compound; symmetry; functional; result
Au6 Cu1 Sn12; R3̄; r2SCAN+rVV10; "volume of the unit cell (hexagonal axes) 1432 Å³; number of formula units Z 3; volume per atom 25.13 Å³"
Al2Ga2SiO8; C2/m; MACE-MPA-0 (machine-learned potential); "unit cell volume (Z = 2) 265.1 Å³; volume per atom 10.19 Å³"
CsLiCr2As2; P4/nmm; r2SCAN+rVV10; "unit-cell volume 273.1 Å³; number of atoms in the cell 12"
Ca3 F3 N1; Pm3̄m; GGA-PBE; volume of the conventional unit cell (7 atoms) 111.4 Å³
Ni3Al4; C2/m; GGA-PBEsol; "unit cell volume 196.3 Å³; number of formula units Z 2"
Ru2 Si2 U1; I4/mmm; PBE+D3; "unit-cell volume 159.9 Å³; number of atoms in the cell 10"
CaAu2AgZn2; P-3m1; r2SCAN+rVV10; cell volume (Z = 1) 112.2 Å³
Na2Mg2SbBi; P4mm; PET-OMat-S (machine-learned potential); unit cell volume (6 atoms) 173.5 Å³
platinum manganese; I4₁/amd; GGA-PBE; volume of the unit cell (Z = 4) 117.1 Å³
C₁₄H₁₅N₅S₂; P1̄; r2SCAN+rVV10; "unit cell volume 721.4 Å³; number of atoms in the cell 72"
Dy1 O4 Pa1; P4/mmm; r²SCAN; "unit cell volume 76.92 Å³; number of atoms in the cell 6"
Hf3 O8 V1; P4̄m2; r²SCAN; "volume of the conventional unit cell 126.5 Å³; number of formula units Z 1"
CuNiCoFeO4; Pm; r2SCAN+U; "volume of the unit cell 175.5 Å³; number of formula units Z 2; volume per atom 10.97 Å³"
Cd2 Se1 Te3 Zn2; Pmm2; DFT-LDA; unit-cell volume (8 atoms) 230.4 Å³
MgTe; R-3m; PET-OMat-S+D3(BJ) (machine-learned potential); cell volume V (hexagonal axes, 12 atoms) 381.1 Å³
Ba2 O6 Sc1 Ta1; P4/mmm; DFT-LDA; volume of the conventional unit cell (Z = 1) 134.2 Å³
Y3Sc2BN6; P2/m; r²SCAN; "unit cell volume (Z = 1) 152.2 Å³; volume per atom 12.68 Å³"
Cd1 Cl2 H2 O2 Pb1; P3m1; HSE; "unit cell volume 136.3 Å³; number of formula units Z 1"
Hg1 Rb2 S2; Pbam; r2SCAN+rVV10; unit cell volume (10 atoms) 319.4 Å³
anhydrous magnesium chloride; I4̄2d; MACE-MPA-0 (machine-learned potential); "cell volume V 402.4 Å³; number of formula units Z 4; volume per atom 33.54 Å³"
Li2NbOsO6; R-3; MACE-MPA-0 (machine-learned potential); "unit cell volume (hexagonal axes) 324.8 Å³; number of atoms in the cell 30"
Al1 O56 Y15 Zr16; R3̄m; r²SCAN; volume of the unit cell (hexagonal axes, Z = 3) 3445 Å³
Co4 Ge2 Nb1 Si2 Zr2; Immm; r²SCAN; "conventional cell volume 310.9 Å³; number of formula units Z 2"
Ruddlesden-Popper Sr2TiO4; I4/mmm; SevenNet-0 (machine-learned potential); "unit cell volume 195.3 Å³; number of formula units Z 2"